LiBS3 (space group Pnma) by r2SCAN shifted to the HSE06 gap -> calculated onset above band gap 0.58 eV, onset of direct absorption at 10 per μm 4.95 eV, direct absorption at 589 nm 0.00 per μm, efficiency of an ideal solar cell 0.5 μm thick by direct absorption 5.3 %
Fe2CrO4 (space group P41) by r2SCAN+U shifted to the HSE06 gap -> calculated onset above band gap 1.10 eV, onset of direct absorption at 10 per μm 3.05 eV, direct absorption at 589 nm 0.00 per μm, efficiency of an ideal solar cell 0.5 μm thick by direct absorption 3.6 %
Tl4La3YS8 (space group R-3m) by r2SCAN+rVV10 shifted to the HSE06 gap -> calculated onset above band gap 0.80 eV, onset of direct absorption at 10 per μm 3.77 eV, direct absorption at 589 nm 0.00 per μm, efficiency of an ideal solar cell 0.5 μm thick by direct absorption 2.7 %
RbKCd2P2 (space group P-3m1) by r2SCAN+rVV10 shifted to the HSE06 gap -> calculated onset above band gap 0.02 eV, onset of direct absorption at 10 per μm 1.83 eV, direct absorption at 589 nm 13 per μm, efficiency of an ideal solar cell 0.5 μm thick by direct absorption 31.1 %
RbCrOsO6 (space group P312) by r2SCAN shifted to the HSE06 gap -> calculated onset above band gap 0.05 eV, onset of direct absorption at 10 per μm 1.61 eV, efficiency of an ideal solar cell 0.5 μm thick by direct absorption 31.0 %
CsPuBr5 (space group P-1) by r2SCAN+rVV10 shifted to the HSE06 gap -> calculated onset above band gap 0.23 eV, onset of direct absorption at 10 per μm 2.69 eV, direct absorption at 589 nm 0.64 per μm, efficiency of an ideal solar cell 0.5 μm thick by direct absorption 18.3 %
VSeCl (space group C2/m) by r2SCAN+rVV10 shifted to the HSE06 gap -> calculated onset above band gap 0.04 eV, onset of direct absorption at 10 per μm 1.94 eV, direct absorption at 589 nm 8.4 per μm, efficiency of an ideal solar cell 0.5 μm thick by direct absorption 28.1 %
K3Ra2AmO6 (space group C2/m) by r2SCAN shifted to the HSE06 gap -> calculated onset above band gap 0.07 eV, onset of direct absorption at 10 per μm 4.79 eV, direct absorption at 589 nm 0.00 per μm, efficiency of an ideal solar cell 0.5 μm thick by direct absorption 7.4 %
KIn2CrCl6 (space group P21/c) by r2SCAN+U+rVV10 shifted to the HSE06 gap -> calculated onset above band gap 0.13 eV, direct absorption at 589 nm 0.00 per μm, efficiency of an ideal solar cell 0.5 μm thick by direct absorption 11.5 %
Li2FeF6 (space group P42/mnm) by r2SCAN+U shifted to the HSE06 gap -> calculated onset above band gap 0.83 eV, onset of direct absorption at 10 per μm 3.76 eV, direct absorption at 589 nm 0.00 per μm, efficiency of an ideal solar cell 0.5 μm thick by direct absorption 3.1 %
CsRbReO4 (space group I-4) by r2SCAN+rVV10 shifted to the HSE06 gap -> calculated onset above band gap 0.01 eV, onset of direct absorption at 10 per μm 5.58 eV, direct absorption at 589 nm 0.00 per μm, efficiency of an ideal solar cell 0.5 μm thick by direct absorption 6.7 %
AcAgSeS (space group R-3m) by r2SCAN+rVV10 shifted to the HSE06 gap -> calculated onset above band gap 0.07 eV, onset of direct absorption at 10 per μm 3.04 eV, direct absorption at 589 nm 0.00 per μm, efficiency of an ideal solar cell 0.5 μm thick by direct absorption 13.9 %
BeGeAsP (space group I212121) by r2SCAN shifted to the HSE06 gap -> calculated onset above band gap 1.28 eV, onset of direct absorption at 10 per μm 2.86 eV, direct absorption at 589 nm 0.082 per μm, efficiency of an ideal solar cell 0.5 μm thick by direct absorption 6.1 %
K2LaAcTe4 (space group P2/m) by r2SCAN+rVV10 shifted to the HSE06 gap -> calculated onset above band gap 0.46 eV, onset of direct absorption at 10 per μm 2.91 eV, direct absorption at 589 nm 0.00 per μm, efficiency of an ideal solar cell 0.5 μm thick by direct absorption 6.3 %
TlHg2MoF6 (space group Immm) by r2SCAN+U shifted to the HSE06 gap -> calculated onset above band gap 0.10 eV, onset of direct absorption at 10 per μm 1.83 eV, direct absorption at 589 nm 2.9 per μm, efficiency of an ideal solar cell 0.5 μm thick by direct absorption 24.9 %
Cs2La2ZrSe6 (space group C2/m) by r2SCAN+rVV10 shifted to the HSE06 gap -> calculated onset above band gap 0.42 eV, onset of direct absorption at 10 per μm 3.08 eV, direct absorption at 589 nm 0.00 per μm, efficiency of an ideal solar cell 0.5 μm thick by direct absorption 4.6 %